Computed values

VReO6 (P1, No. 1) | r2SCAN+rVV10 | total magnetic moment: 0.00 μB/formula unit
Nd6MgS8 (Fm-3m, No. 225) | r2SCAN+rVV10 (remark: 4f moments left out) | total magnetic moment: 0.00 μB per formula unit
YZr2Mo6 (P-3m1, No. 164) | DFT-PBE | total magnetic moment per formula unit: 0.00 μB
ThOs2Si2 (I4/mmm, No. 139) | rev-vdW-DF2 | total magnetic moment per formula unit: 0.00 μB
Cs3AlCl6 (Fm-3m, No. 225) | r2SCAN+rVV10 | total magnetic moment: 0.00 μB per formula unit
LN-type zinc metatitanate | HSEsol | total spin moment per formula unit: 0.00 μB
spinel ZnFe2O4 (Fd-3m) | revPBE+D3 (remark: in its own antiferromagnetic order) | total magnetic moment: 0.00 μB/formula unit
HfCo2Ag (P4/mmm, No. 123) | DFT-r2SCAN (remark: another spin order may be lower) | total spin moment: 0.89 μB/formula unit
Nb3AlC (Pm-3m) | DFT-r2SCAN (remark: the magnetic order is undecided) | net magnetic moment: 1.10 μB per formula unit
Ac2Hg3Ga5 (P-4m2, No. 115) | DFT-r2SCAN | magnetic moment: 0.00 μB/formula unit
Rb2TlLuF6 (Pc, No. 7) | DFT-HSE06 | magnetic moment per formula unit: 0.00 μB
CoNi3Al2 (P4mm) | DFT-r2SCAN (remark: another spin order may be lower) | magnetic moment: 1.65 μB/formula unit
Y2Os3Be (P63/mmc, No. 194) | DFT-r2SCAN | total magnetic moment per formula unit: 0.00 μB
Cu3TaO4 (C2/c, No. 15) | DFT-r2SCAN | net moment: 0.00 μB/formula unit
NaCu3Te2 (R-3m, No. 166) | r2SCAN+rVV10 | net magnetisation per formula unit: 0.00 μB
GdAl22O34 (P-1, No. 2) | DFT-r2SCAN | total spin moment per formula unit: 0.00 μB